* GdRhIn (space group No. 189): DFT (PBE) unit cell volume 197.0 Å³, number of formula units Z 3, volume per atom 21.89 Å³
* BaSrMo2O8 (space group No. 119): DFT (r2SCAN) unit cell volume 431.5 Å³, number of formula units Z 2
* CaTeO3 (space group No. 148): HSE06+D3 unit cell volume (hexagonal axes) 494.7 Å³, number of atoms in the cell 30
* WPdNi4 (space group No. 216): DFT (PBEsol) cell volume 279.8 Å³, number of atoms in the cell 24
* GaAl2PAs2 (space group No. 44): PET-OMAD-S (machine-learned potential) volume of the conventional unit cell 263.5 Å³, number of formula units Z 2
* IrCu4Zn4 (space group I4/mmm): DFT (r2SCAN) unit-cell volume (Z = 2) 228.1 Å³
* L10 PtMn: DFT (r2SCAN) volume of the conventional unit cell 29.54 Å³, number of atoms in the cell 2
* In2BPAs2 (space group No. 6): PET-OMAD-S (machine-learned potential) unit-cell volume (Z = 2) 262.5 Å³
* Sr2AlSbO6 (space group Fm-3m): LAK volume of the unit cell (Z = 4) 476.4 Å³
* NbNi9In2 (space group No. 123): DFT (r2SCAN) unit-cell volume (12 atoms) 148.7 Å³
* Pt2NiCuAl2 (space group No. 160): r2SCAN+rVV10 cell volume V (hexagonal axes) 287.1 Å³, number of formula units Z 3, volume per atom 15.95 Å³
* Al2TeSe (space group No. 160): r2SCAN+D3(BJ) volume of the conventional unit cell (hexagonal axes) 335.9 Å³, number of formula units Z 3
* CaSn2N2 (space group No. 164): DFT (PBEsol) volume of the conventional unit cell 85.85 Å³, number of atoms in the cell 5
* PaNiP (space group P63/mmc): DFT (PBEsol) unit cell volume 97.92 Å³, number of formula units Z 2
* ScRuZn5 (space group No. 123): DFT (PBEsol) volume of the unit cell (7 atoms) 114.1 Å³
* RuWPtAl (space group No. 216): PET-OMat-S (machine-learned potential) cell volume 241.1 Å³, number of formula units Z 4, volume per atom 15.07 Å³